Calculated properties

Within HSE12s, intermetallic Ca8Co [Fm-3m] (+0.75% [110] uniaxial strain) (remark: doubtful) is found to have a density of states within about 0.2 eV of the Fermi level of 0.614 states/eV per atom.

Within DFT-r2SCAN, intermetallic Ta3MnRu4 [Pmmm] is found to have an electrons per atom (filled shells, Ta 5d) of 3.8, a band centre from the Fermi level (filled shells, Ta 5d) of -3.84 eV, an electrons per atom (filled shells, Mn 3d) of 5.5, a band centre from the Fermi level (filled shells, Mn 3d) of -3.17 eV, an electrons per atom (filled shells, Ru 4d) of 7.4 and a band centre from the Fermi level (filled shells, Ru 4d) of -3.51 eV.

Within DFT-r2SCAN, Zr6IrAs2 (zirconium iridium arsenide) [P-62m] is found to have a calculated band gap with spin-orbit coupling of 0.00 eV.

Within HISS, SrCrF6 (strontium chromium fluoride) [P312] is found to have a hole mass (harmonic mean over directions) of 5.099 m_e and a largest spin moment on one atom of 1.730 μB.

Within DFT-r2SCAN, intermetallic Ba3In2Sn2 [Immm] is found to have an interband ε2 (3 eV) of 12 and an interband ε2 (5 eV) of 5.2.

Within HISS, B1 CdO (+1.6% isotropic strain within the (001) plane) (remark: doubtful) is found to have a calculated band gap of 1.73 eV. In experiments on unstrained CdO (Fm-3m), the optical gap is 2.5 eV.

MoPAs [Cmc2_1] (-0.75% isotropic strain within the (001) plane) was studied in DFT-r2SCAN, where its density of states within about 0.2 eV of the Fermi level equals 0.155 states/eV per atom, its energy relative to the unstrained cell equals 1.920 meV/atom and its mean in-plane stress, positive in tension equals -2.614 GPa.

A vacancy on the Zr sublattice (VZr) in baddeleyite (ZrO2) (under the most favorable growth conditions for the defect) was studied in r²SCAN with HSE06 band edges (remark: further charges may be stable), where its formation energy with Fermi level in mid gap equals 3.45 eV.